Simulation summary

InCl (space group Cmcm) by HSE06 with spin–orbit coupling -> a-axis Seebeck coefficient αa (undoped, T = 900 K) -14 μV/K, b-axis Seebeck coefficient αb (undoped, T = 900 K) -807 μV/K, intrinsic Seebeck coefficient along the c axis at 900 K 132 μV/K
As₄HfPd₄Ti₂ (space group Pm) by HSE06 with spin–orbit coupling -> Seebeck coefficient along the most conductive principal axis at 300 K without doping 10 μV/K, Seebeck coefficient along the most conductive principal axis at 600 K without doping 18 μV/K, Seebeck coefficient along the most conductive principal axis at 900 K without doping 30 μV/K, Seebeck coefficient S of the undoped material at 300 K along the axis of second-highest conductivity 0 μV/K, Seebeck coefficient S of the undoped material at 600 K along the axis of second-highest conductivity -6 μV/K, Seebeck coefficient S of the undoped material at 900 K along the axis of second-highest conductivity -3 μV/K
BiGaO₆Sr₂ (space group I4/m) by r2SCAN with spin–orbit coupling (remark: The undoped crystal's own electrons and holes change the coefficient by 10 μV/K or more up to 10¹⁹ per cm³ at 900 K, and the second set's often at heavier doping and lower temperature too. Those values hang on the gap, and on giving electrons and holes the same relaxation time. r2SCAN usually makes a gap too narrow. HSE06 gives these bands a gap of 1.80 eV) -> S (undoped, 600 K) -594 μV/K, S (undoped, 900 K) -408 μV/K
InMo₃Se₃ (space group P6₃/m) by r2SCAN with spin–orbit coupling (remark: The undoped crystal's own electrons and holes change the coefficient by 10 μV/K or more up to 10²⁰ per cm³ at 300 K, up to 10²⁰ at 600 K and up to 10²⁰ at 900 K, and the second set's often at heavier doping and lower temperature too. Those values, of which some even have their sign reversed, hang on the overlap, and on giving electrons and holes the same relaxation time. r2SCAN can close a real gap. HSE06 gives these bands no gap) -> a-axis Seebeck coefficient αa (undoped, T = 300 K) -3 μV/K, a-axis Seebeck coefficient αa (undoped, T = 600 K) -34 μV/K, a-axis Seebeck coefficient αa (undoped, T = 900 K) -103 μV/K, intrinsic Seebeck coefficient along the c axis at 900 K -2 μV/K
silicon monotelluride (SiTe) (space group Cm) by r2SCAN with spin–orbit coupling (remark: The undoped crystal's own electrons and holes change the coefficient by 10 μV/K or more up to 10¹⁸ per cm³ at 600 K and up to 10¹⁹ at 900 K, and the second set's often at heavier doping and lower temperature too. Those values, of which some even have their sign reversed, hang on the gap, and on giving electrons and holes the same relaxation time. r2SCAN usually makes a gap too narrow. HSE06 gives these bands a gap of 0.92 eV) -> intrinsic Seebeck coefficient along the least conductive principal axis at 300 K -368 μV/K, intrinsic Seebeck coefficient along the least conductive principal axis at 600 K -241 μV/K, intrinsic Seebeck coefficient along the least conductive principal axis at 900 K -285 μV/K
AsInSe₃ (space group Cmc2₁) by r2SCAN with spin–orbit coupling (remark: The undoped crystal's own electrons and holes change the coefficient by 10 μV/K or more up to 10¹⁸ per cm³ at 900 K, and the second set's often at heavier doping and lower temperature too. Those values hang on the gap, and on giving electrons and holes the same relaxation time. r2SCAN usually makes a gap too narrow. HSE06 gives these bands a gap of 1.12 eV) -> a-axis Seebeck coefficient αa (undoped, T = 600 K) -280 μV/K, a-axis Seebeck coefficient αa (undoped, T = 900 K) -199 μV/K, b-axis Seebeck coefficient αb (undoped, T = 600 K) -645 μV/K, b-axis Seebeck coefficient αb (undoped, T = 900 K) -426 μV/K, intrinsic Seebeck coefficient along the c axis at 600 K -14 μV/K, intrinsic Seebeck coefficient along the c axis at 900 K -98 μV/K
B₄MoY (space group Pbam) by HSE06 with spin–orbit coupling -> intrinsic Seebeck coefficient along the c axis at 300 K 416 μV/K, intrinsic Seebeck coefficient along the c axis at 600 K 240 μV/K, intrinsic Seebeck coefficient along the c axis at 900 K 161 μV/K
CaSn2Se3 (space group Immm) by HSE06 with spin–orbit coupling -> a-axis Seebeck coefficient αa (undoped, T = 600 K) 125 μV/K, a-axis Seebeck coefficient αa (undoped, T = 900 K) 42 μV/K, b-axis Seebeck coefficient αb (undoped, T = 600 K) 22 μV/K, b-axis Seebeck coefficient αb (undoped, T = 900 K) 19 μV/K, intrinsic Seebeck coefficient along the c axis at 600 K 102 μV/K, intrinsic Seebeck coefficient along the c axis at 900 K 72 μV/K